crystal; symmetry; system; functional; remark; result
FeCo4; I4/m; -; r2SCAN; -; lowest ω_opt(Γ) (< 0 if imaginary) 180.3 cm^-1
RhAsSe; P213; -; LDA; -; "lowest ω_opt(Γ) (< 0 if imaginary) 125.0 cm^-1; mean electronic dielectric constant ε∞ 20.79; long-wavelength index of refraction (isotropic average) 4.560; optical anisotropy Δn (ne − no) 0.000"
KTaO3; Pm-3m; +1.2% shear strain between [001] and [110]; r2SCAN; doubtful: two programs disagree under PBEsol; lowest ω_opt(Γ) (< 0 if imaginary) -31.69 cm^-1
NiSb₂Zn; P3̄m1, No. 164; -; PBEsol; -; "lowest ω_opt(Γ) (< 0 if imaginary) 108.5 cm^-1; basal-plane ρe-ph at room temperature 14.45 uOhm cm; ρc (phonon-limited, 300 K) 19.82 uOhm cm; total EPC strength λ 0.367; mean free path le of conduction electrons at room temperature 9.611 nm"
Ag₃AsSe₄; P4̄3m, No. 215; -; BLYP; -; lowest ω_opt(Γ) (< 0 if imaginary) 23.52 cm^-1
In₂ScZn; P4/mmm, No. 123; -; PET-OMat-S (machine-learned potential); -; lowest ω_opt(Γ) (< 0 if imaginary) 79.39 cm^-1
AlInMgO₄; R3m, No. 160; -; r2SCAN; -; "lowest ω_opt(Γ) (< 0 if imaginary) 124.9 cm^-1; average lattice thermal conductivity at room temperature 26.50 W/(m K); κ_lat ⊥ c at room temperature 30.23 W/(m K); lattice thermal conductivity parallel to c (300 K) 19.05 W/(m K); directionally averaged lattice thermal conductivity at room temperature without isotope scattering 26.68 W/(m K)"
HfO₈SiZr₂; I4̄2m, No. 121; at 10 gigapascals; PBEsol; -; "lowest ω_opt(Γ) (< 0 if imaginary) 134.4 cm^-1; mean electronic dielectric constant ε∞ 4.927; long-wavelength index of refraction (isotropic average) 2.220; optical anisotropy Δn (ne − no) -0.074"
Mo₄Nb₂TaTi; R3̄m, No. 166; -; PET-MAD-S 1.6 (machine-learned potential); -; lowest ω_opt(Γ) (< 0 if imaginary) 110.9 cm^-1
InPt₂Ti; Fm3̄m, No. 225; -; r2SCAN; -; lowest ω_opt(Γ) (< 0 if imaginary) 32.71 cm^-1
NaScTe₂; R3m, No. 160; -; SevenNet-0 (machine-learned potential); -; lowest ω_opt(Γ) (< 0 if imaginary) 60.67 cm^-1
Au₃Co; P4/mmm, No. 123; -; HSE12s; not the ground state; lowest ω_opt(Γ) (< 0 if imaginary) 55.33 cm^-1
O₈ScSi₂Ta; I4̄, No. 82; -; PET-OMAD-S (machine-learned potential); -; "lowest ω_opt(Γ) (< 0 if imaginary) 194.3 cm^-1; average lattice thermal conductivity at room temperature 10.21 W/(m K); κ_lat ⊥ c at room temperature 11.97 W/(m K); lattice thermal conductivity parallel to c (300 K) 6.701 W/(m K); directionally averaged lattice thermal conductivity at room temperature without isotope scattering 10.23 W/(m K)"
Hg₂Pb₃SeTe₄; R3̄m, No. 166; -; r2SCAN; -; lowest ω_opt(Γ) (< 0 if imaginary) -48.76 cm^-1
CoZnZr; Cmcm, No. 63; +0.8% [001] uniaxial strain; PBEsol; -; lowest ω_opt(Γ) (< 0 if imaginary) 133.6 cm^-1
IrO₃Pb₂; Immm, No. 71; -; SevenNet-0 (machine-learned potential); -; lowest ω_opt(Γ) (< 0 if imaginary) -68.32 cm^-1
As₂Ca₄ClI; R3̄m, No. 166; -; r2SCAN; -; "lowest ω_opt(Γ) (< 0 if imaginary) 42.87 cm^-1; mean electronic dielectric constant ε∞ 5.395; long-wavelength index of refraction (isotropic average) 2.323; optical anisotropy Δn (ne − no) -0.167"
Cu₄Ga₂NiPt₅; C2/m, No. 12; at 4 gigapascals; PBEsol; -; lowest ω_opt(Γ) (< 0 if imaginary) 33.26 cm^-1
Br₂Cs; C2/m, No. 12; -; HSE06; -; lowest ω_opt(Γ) (< 0 if imaginary) 16.21 cm^-1
C₃MoTaW; P6̄, No. 174; -; HISS; -; lowest ω_opt(Γ) (< 0 if imaginary) 159.1 cm^-1
C₄SiTa₂V; P3m1, No. 156; with the lattice vectors of Ta₂NbSiC₄; PBEsol; -; lowest ω_opt(Γ) (< 0 if imaginary) 69.69 cm^-1
GeMg₃S₄; I4̄2m, No. 121; -; SevenNet-0 (machine-learned potential); -; lowest ω_opt(Γ) (< 0 if imaginary) 75.06 cm^-1
In₄Ni₂Y; I4/mmm, No. 139; -; PBEsol; -; "lowest ω_opt(Γ) (< 0 if imaginary) 24.98 cm^-1; ρc (phonon-limited, 300 K) 67.66 uOhm cm; total EPC strength λ 0.596; mean free path le of conduction electrons at room temperature 3.167 nm"
C₂RhY; Amm2, No. 38; -1% [010] uniaxial strain; HSE06; -; lowest ω_opt(Γ) (< 0 if imaginary) 148.9 cm^-1
In2Al3P4Sb; R3m; +1% biaxial strain in the (11-20) plane; PET-OMat-S (machine-learned potential); -; lowest ω_opt(Γ) (< 0 if imaginary) 40.63 cm^-1
BaLi₂PSb; I4mm, No. 107; -; PET-OMat-S (machine-learned potential); -; lowest ω_opt(Γ) (< 0 if imaginary) 87.46 cm^-1
LaNiP₂Rh; I4̄m2, No. 119; -; PBEsol; -; "lowest ω_opt(Γ) (< 0 if imaginary) 106.6 cm^-1; basal-plane ρe-ph at room temperature 91.28 uOhm cm; ρc (phonon-limited, 300 K) 29.45 uOhm cm; total EPC strength λ 1.005; mean free path le of conduction electrons at room temperature 3.710 nm"
Ge₄IrPd; P4/mmm, No. 123; -; HSE06; -; lowest ω_opt(Γ) (< 0 if imaginary) 94.57 cm^-1
As₃Ga₄In₂Sb₃; P3m1, No. 156; -; PBEsol; -; lowest ω_opt(Γ) (< 0 if imaginary) 27.08 cm^-1
Ag₃BaSb₂; C2/m, No. 12; -; PBEsol; -; lowest ω_opt(Γ) (< 0 if imaginary) 23.42 cm^-1
Sn4Ge7Si; P3m1; -; PBEsol; -; lowest ω_opt(Γ) (< 0 if imaginary) 26.47 cm^-1
trigonal BaSi₂; P3̄m1, No. 164; +1.2% [0001] uniaxial strain; HSE06; -; lowest ω_opt(Γ) (< 0 if imaginary) 136.2 cm^-1